First-principles data

Formula & Symmetry & Method & Electronic density of states at the Fermi level N(E$_{F}$) [per eV per atom] \\
\hline
Fe$_{2}$NiGaN & P4/mmm, #123 & r2SCAN & 0.19 \\
Ba$_{2}$Pd$_{5}$Ga$_{3}$ & Ibam, #72 & r2SCAN & 0.38 \\
Zr$_{2}$SbP & P6$_{3}$/mmc, #194 & r2SCAN & 0.25 \\
Cu2Au2Sn & P4/mbm & r2SCAN & 0.29 \\
CuZn$_{5}$ & Pmma, #51 & r2SCAN & 0.17 \\
TiPd$_{2}$Pt$_{9}$ & P4/mmm, #123 & r2SCAN & 1.13 \\
Ti4VRu5 & P4/mmm & r2SCAN & 0.34 \\
Sr$_{3}$Sn$_{4}$Sb & I4/mcm, #140 & r2SCAN & 0.54 \\
CuTi$_{6}$N$_{4}$ & Cmcm, #63 & r2SCAN & 0.44 \\
PdSn4Se3 & Pm & r2SCAN+rVV10 & 0.19 \\
AgGa$_{6}$ & P4/mmm, #123 & r2SCAN & 0.33 \\
MgCo4Sn6 & I-42m & r2SCAN & 0.42 \\
MgZr$_{2}$Ge$_{2}$ & P4/mbm, #127 & r2SCAN & 0.38 \\
Ca2InGa2 & C2/m & r2SCAN & 0.36 \\
La$_{2}$Ni$_{3}$Rh & R$\bar{3}$m, #166 & r2SCAN & 0.67 \\
La$_{21}$Co$_{8}$Sn$_{7}$C$_{12}$ & Fm$\bar{3}$m, #225 & r2SCAN & 0.51 \\
SrNi2Ga2 & Fddd & r2SCAN & 0.52 \\
HfFe$_{2}$Pd$_{8}$ & C2/m, #12 & r2SCAN & 0.55 \\
MgHf$_{2}$Co$_{2}$Ir$_{2}$Al & P$\bar{4}$m2, #115 & r2SCAN & 0.27 \\
Rb$_{2}$AlTe$_{3}$O$_{12}$ & R$\bar{3}$m, #166 & r2SCAN & 0.28 \\
Ta$_{2}$Ga$_{3}$Al$_{4}$ & C2/m, #12 & r2SCAN & 0.33 \\
Hf$_{2}$ZrCu$_{9}$ & R$\bar{3}$m, #166 & r2SCAN & 0.70 \\
LuNiGa2 & Cmcm & r2SCAN & 0.33 \\
YCoRhGe$_{2}$ & I$\bar{4}$m2, #119 & r2SCAN & 0.49 \\